1. Y$_{2}$CoInC (space group No. 123): r²SCAN colour CIELAB (L*) 76, colour CIELAB (a*) -1, colour CIELAB (b*) 1, colour CIELAB (C*) 2
2. Mg$_{4}$Ir$_{2}$InSn (space group No. 187): r²SCAN colour CIELAB (L*) 77, colour CIELAB (a*) 3, colour CIELAB (b*) 12, colour CIELAB (C*) 12
3. FeNiRh4Ga2 (space group P4/mmm): r²SCAN colour CIELAB (L*) 81, colour CIELAB (a*) -1, colour CIELAB (b*) 0.00, colour CIELAB (C*) 1
4. PaCuSi (space group No. 194): r²SCAN colour CIELAB (L*) 78, colour CIELAB (a*) 2, colour CIELAB (b*) 4, colour CIELAB (C*) 4
5. Mg$_{2}$Rh$_{3}$P (space group No. 166): r²SCAN colour CIELAB (L*) 83, colour CIELAB (a*) -4, colour CIELAB (b*) 3, colour CIELAB (C*) 5
6. AgCu3Se2 (space group C2/m): r²SCAN colour CIELAB (L*) 70, colour CIELAB (a*) -2, colour CIELAB (b*) 4, colour CIELAB (C*) 5
7. SrPdCuZn (space group No. 160): r²SCAN colour CIELAB (L*) 79, colour CIELAB (a*) 3, colour CIELAB (b*) 4, colour CIELAB (C*) 5
8. WGa$_{12}$Al$_{6}$ (space group No. 148): r²SCAN colour CIELAB (L*) 87, colour CIELAB (a*) 1, colour CIELAB (b*) 0.00, colour CIELAB (C*) 1
9. YbNiGe (space group Pnma): r²SCAN colour CIELAB (L*) 75, colour CIELAB (a*) 0.00, colour CIELAB (b*) 6, colour CIELAB (C*) 6
10. Ti$_{3}$GeCN (space group No. 164): r²SCAN colour CIELAB (L*) 78, colour CIELAB (a*) 2, colour CIELAB (b*) 5, colour CIELAB (C*) 5
11. Li$_{4}$MgPt$_{2}$In (space group No. 115): r²SCAN colour CIELAB (L*) 89, colour CIELAB (a*) -3, colour CIELAB (b*) 17, colour CIELAB (C*) 18
12. WFe$_{4}$Ir (space group No. 216): r²SCAN colour CIELAB (L*) 84, colour CIELAB (a*) -3, colour CIELAB (b*) 5, colour CIELAB (C*) 6
13. YHfCu2Ga2 (space group P-6m2): r²SCAN colour CIELAB (L*) 73, colour CIELAB (a*) 2, colour CIELAB (b*) 6, colour CIELAB (C*) 6
14. Y$_{4}$Rh$_{2}$InGe$_{4}$ (space group No. 12): r²SCAN colour CIELAB (L*) 75, colour CIELAB (a*) 0.00, colour CIELAB (b*) 0.00, colour CIELAB (C*) 0.00
15. Y$_{4}$Ga$_{2}$N (space group No. 139): r²SCAN colour CIELAB (L*) 72, colour CIELAB (a*) -1, colour CIELAB (b*) 3, colour CIELAB (C*) 3
16. PaPt3 (space group P63/mmc): r²SCAN colour CIELAB (L*) 74, colour CIELAB (a*) 3, colour CIELAB (b*) -2, colour CIELAB (C*) 4
17. YAg$_{2}$F$_{6}$ (space group No. 71): r²SCAN colour CIELAB (L*) 30, colour CIELAB (a*) -1, colour CIELAB (b*) -11, colour CIELAB (C*) 11
18. La$_{2}$Zn$_{2}$Ge$_{3}$ (space group No. 63): r²SCAN colour CIELAB (L*) 77, colour CIELAB (a*) 0.00, colour CIELAB (b*) 1, colour CIELAB (C*) 1
19. PdSn$_{4}$ (space group No. 68): r²SCAN colour CIELAB (L*) 88, colour CIELAB (a*) 0.00, colour CIELAB (b*) 0.00, colour CIELAB (C*) 0.00
20. CuMg$_{2}$Se$_{3}$ (space group No. 193): r²SCAN colour CIELAB (L*) 39, colour CIELAB (a*) 8, colour CIELAB (b*) -6, colour CIELAB (C*) 10
21. BaMg$_{2}$InSn (space group No. 129): r²SCAN colour CIELAB (L*) 74, colour CIELAB (a*) -3, colour CIELAB (b*) -4, colour CIELAB (C*) 5
22. ZrNb$_{2}$Al$_{2}$ (space group No. 127): r²SCAN colour CIELAB (L*) 75, colour CIELAB (a*) 0.00, colour CIELAB (b*) -1, colour CIELAB (C*) 1
23. Zr$_{3}$Co$_{2}$Zn$_{3}$ (space group No. 189): r²SCAN colour CIELAB (L*) 80, colour CIELAB (a*) -2, colour CIELAB (b*) 3, colour CIELAB (C*) 4
24. BaMg$_{2}$NiGa (space group No. 123): r²SCAN colour CIELAB (L*) 78, colour CIELAB (a*) -3, colour CIELAB (b*) -3, colour CIELAB (C*) 4